DFT results

ScMg$_{2}$ZrCu$_{2}$Au$_{2}$ (space group P-4m2, #115)
functional: r2SCAN
convex hull distance ΔE$_{hull}$: 29 meV per atom
atomization energy per atom: 3.93 eV atom⁻¹
DOS at the Fermi level: 0.59 per eV per atom
bare Sommerfeld coefficient: 11.20 mJ/(mol K²)
ρ$_{calc}$: 8.44 g cm⁻³
spin-orbit-corrected formation energy per atom: -0.475 eV atom⁻¹

Mg$_{2}$Rh$_{3}$Sn (space group P-3m1, #164)
functional: r2SCAN
convex hull distance ΔE$_{hull}$: 0.0 meV per atom
atomization energy per atom: 4.50 eV atom⁻¹
DOS at the Fermi level: 0.23 per eV per atom
bare Sommerfeld coefficient: 3.30 mJ/(mol K²)
ρ$_{calc}$: 8.65 g cm⁻³
spin-orbit-corrected formation energy per atom: -0.660 eV atom⁻¹

Hf$_{3}$NbZn$_{2}$ (space group P4/mmm, #123)
functional: r2SCAN
convex hull distance ΔE$_{hull}$: 50 meV per atom
atomization energy per atom: 4.88 eV atom⁻¹
DOS at the Fermi level: 0.91 per eV per atom
bare Sommerfeld coefficient: 12.96 mJ/(mol K²)
ρ$_{calc}$: 11.29 g cm⁻³
spin-orbit-corrected formation energy per atom: -0.135 eV atom⁻¹

SrLaPd (space group C2/m, #12)
functional: r2SCAN
convex hull distance ΔE$_{hull}$: 80 meV per atom
atomization energy per atom: 3.76 eV atom⁻¹
DOS at the Fermi level: 0.74 per eV per atom
bare Sommerfeld coefficient: 5.25 mJ/(mol K²)
ρ$_{calc}$: 5.44 g cm⁻³